Computed values

1. Ca1 Sn1 Sr1 (space group #62), native Ca interstitial: HSE06 (remark: further charges may be stable) transition level above valence band (+2/+1) 0.64 eV, transition level below conduction band (+2/+1) 0.03 eV, transition level above valence band (+1/0) 0.67 eV, transition level below conduction band (+1/0) 0.00 eV
2. O14 P5 Sb1 (space group #62), Li interstitial: HSE06 (remark: further charges may be stable) transition level above valence band (+1/0) 5.10 eV, transition level below conduction band (+1/0) 1.23 eV
3. α-silicon nitride, P-for-Si substitution, multiplicity 6, Wyckoff letter c, fractional position 0.09, 0.83, 0.29: HSE06 transition level above valence band (+1/-1) 4.28 eV, transition level below conduction band (+1/-1) 1.86 eV
4. MgO (space group Fm-3m), B on Mg's site next to Li on Mg's site: HSE06 transition level above valence band (+1/0) 0.26 eV, transition level below conduction band (+1/0) 6.28 eV, transition level above valence band (0/-1) 6.37 eV, transition level below conduction band (0/-1) 0.17 eV
5. CuCdAlTe3 (space group Cm), N on Te's site, site 2a at 0.15 0 0.88: r2SCAN+rVV10 with HSE06 band edges transition level above valence band (0/-1) 0.04 eV, transition level below conduction band (0/-1) 1.47 eV
6. DyPtSb (space group F-43m), Te on Sb's site: r2SCAN with HSE06 band edges (remark: 4f levels left out) transition level above valence band (+1/0) 0.77 eV, transition level below conduction band (+1/0) 0.00 eV
7. HfSiO4 (space group I41/amd), F on O's site next to a vacancy of Si: r²SCAN (remark: F_O–v_Si(+1) can rearrange into a lower defect; the host may rearrange around F_O–v_Si(+1); the host may rearrange around F_O–v_Si(0); F_O–v_Si can rearrange into a lower defect) transition level above valence band (+1/0) 1.09 eV
8. K2LiAlP2 (space group Ibam), Mg on Al's site: r2SCAN with HSE06 band edges (remark: further charges may be stable) transition level above valence band (0/-1) 0.01 eV, transition level below conduction band (0/-1) 2.64 eV
9. calcium azide (space group #70), O-for-N substitution, 32h position, fractional coordinates 0.03, 0.31, 1.0: DD-RSH-CAM transition level above valence band (+1/0) 2.82 eV, transition level below conduction band (+1/0) 3.73 eV, transition level above valence band (0/-1) 4.07 eV, transition level below conduction band (0/-1) 2.48 eV, transition level above valence band (-1/-2) 6.18 eV, transition level below conduction band (-1/-2) 0.36 eV
10. O5 Si1 Sr1 Ti1 (space group #15), Ti vacancy: r2SCAN with HSE06 band edges (remark: further charges may be stable) transition level above valence band (+3/+2) 1.21 eV, transition level below conduction band (+3/+2) 3.31 eV, transition level above valence band (+2/+1) 1.45 eV, transition level below conduction band (+2/+1) 3.07 eV
11. β-gallia, Li interstitial neighboring a N-for-O substitution: HSE06 transition level above valence band (+2/+1) 1.41 eV, transition level below conduction band (+2/+1) 2.78 eV, transition level above valence band (+1/0) 1.94 eV, transition level below conduction band (+1/0) 2.25 eV
12. RbNa2BO3 (space group Pmmn), Pr on Na's site: r2SCAN with HSE06 band edges (remark: further charges may be stable; 4f levels left out) transition level above valence band (+2/+1) 3.56 eV, transition level below conduction band (+2/+1) 1.29 eV, transition level above valence band (+1/0) 4.65 eV
13. luzonite-type In₀.₂₅Ga₀.₇₅N, Mg-for-In substitution: DD-RSH-CAM (remark: further charges may be stable) transition level above valence band (0/-1) 0.65 eV, transition level below conduction band (0/-1) 1.74 eV
14. Hf1 Li1 Rb1 S3 (space group #63), antisite Li on the Hf sublattice: HSE06 (remark: further charges may be stable) transition level above valence band (-1/-3) 1.21 eV, transition level below conduction band (-1/-3) 1.31 eV
15. cristobalite-type BPO4 (space group I-4), interstitial Cu: HSE06 (remark: further charges may be stable) transition level above valence band (+2/+1) 2.00 eV, transition level below conduction band (+2/+1) 7.52 eV
16. Al2 Ca1 F2 O8 Sr5 (space group #42), Cr-for-Al substitution: HSE06 transition level above valence band (+3/+2) 0.06 eV, transition level below conduction band (+3/+2) 5.93 eV, transition level above valence band (+2/+1) 1.17 eV, transition level below conduction band (+2/+1) 4.82 eV, transition level above valence band (+1/0) 2.93 eV, transition level below conduction band (+1/0) 3.06 eV
17. HfZrO4 (space group Pc), Ga on Hf's site next to Si on Hf's site, an ordered alloy: HSE06 (remark: some electrons of Ga_Hf–Si_Hf(-3) may be the host's own) transition level above valence band (-1/-3) 5.13 eV, transition level below conduction band (-1/-3) 0.45 eV
18. Sc2In4O9 (space group P-3c1), N on O's site, site 12g at 0.04 0.36 0.92: r2SCAN with HSE06 band edges (remark: further charges may be stable) transition level above valence band (+3/0) 1.21 eV, transition level below conduction band (+3/0) 2.80 eV, transition level above valence band (0/-1) 2.17 eV, transition level below conduction band (0/-1) 1.84 eV
19. Cd1 K1 Sb1 (space group #129), Sb vacancy: HSE06 (remark: further charges may be stable) transition level above valence band (+1/0) 0.36 eV, transition level below conduction band (+1/0) 0.01 eV
20. anti-K2NiF4-type Ca₄Bi₂O, H interstitial: HSE06 transition level above valence band (+1/-1) 0.33 eV, transition level below conduction band (+1/-1) 1.09 eV
21. K2 S2 Se1 Th1 (space group #12), S vacancy: r2SCAN+rVV10 with HSE06 band edges (remark: further charges may be stable) transition level above valence band (+2/+1) 1.97 eV, transition level below conduction band (+2/+1) 1.70 eV, transition level above valence band (+1/0) 3.08 eV, transition level below conduction band (+1/0) 0.58 eV
22. Al1 Sr2 Te5 Y1 (space group #36), H interstitial: r2SCAN+rVV10 with HSE06 band edges transition level above valence band (+1/-1) 0.79 eV, transition level below conduction band (+1/-1) 0.98 eV
23. ordered ZnTe₀.₈S₀.₂ (space group #44), Zn vacancy, site 2a: 0 0 0: HSE06 (remark: further charges may be stable) transition level above valence band (-1/-2) 0.55 eV, transition level below conduction band (-1/-2) 1.42 eV
24. ZnWO4 (space group P2/c), O vacancy, site 4g at 0.28 0.39 0.06: r2SCAN with HSE06 band edges (remark: further charges may be stable) transition level above valence band (-1/-2) 4.10 eV, transition level below conduction band (-1/-2) 0.28 eV